Reported measurements

By experiment, one obtains for TiRh a Sommerfeld coefficient of 4.92 mJ/(mol K²).
By experiment, one obtains for LaRhSi3 (I4mm, BaNiSn3 type) a Sommerfeld coefficient of 6.05 mJ/(mol K²).
Measurements on NpC (Fm-3m, NaCl type) yield a Sommerfeld coefficient of 42.2 mJ/(mol K²).
Measurements on YbAgGe (P-62m, ZrNiAl type, high-temperature linear coefficient, above magnetic ordering) yield a Sommerfeld coefficient of 150 mJ/(mol K²).
By experiment, one obtains for SmFe4Sb12 (polycrystal, filled skutterudite, Sm filling about 0.95) a Sommerfeld coefficient of 72.1 mJ/(mol K²).
Measurements on Pd0.9725Ni0.0275 yield a Sommerfeld coefficient of 13.98 mJ/(mol K²).
Measurements on Nb0.66Ir0.34 yield a Sommerfeld coefficient of 3.037 mJ/(mol K²).
Measurements on PrTi2Al20 (approximate, 4f part from C/T between 2 and 10 K, above quadrupole ordering) yield a Sommerfeld coefficient of 100 mJ/(mol K²).
By experiment, one obtains for Pd0.999Ni0.001 (zero field, at 0 K) a Sommerfeld coefficient of 9.58 mJ/(mol K²).
By experiment, one obtains for Nb0.3Ta0.7 a Sommerfeld coefficient of 5.83 mJ/(mol K²).
By experiment, one obtains for Ce0.4Y0.6Pd3 a Sommerfeld coefficient of 4.44 mJ/(mol K²).
By experiment, one obtains for CeSi1.85 (I41/amd, α-ThSi2 type, low-temperature value, spin-fluctuation fit) a Sommerfeld coefficient of 269 mJ/(mol K²).
By experiment, one obtains for Cd a Sommerfeld coefficient of 0.627 mJ/(mol K²).
By experiment, one obtains for URu2Si2 (I4/mmm, body-centred tetragonal, linear fit of C/T vs T^2 above the 17.5 K hidden-order transition) a Sommerfeld coefficient of 155 mJ/(mol K²).
Measurements on Nb0.4Mo0.6 yield a Sommerfeld coefficient of 1.62 mJ/(mol K²).
Measurements on Zn (P63/mmc, hcp) yield a Sommerfeld coefficient of 0.644 mJ/(mol K²).